{"compound": "NiPdRh4S8", "space_group": "F-43m", "method": "GGA-PBE", "unit-cell volume (Z = 4) [Å³]": 954.5}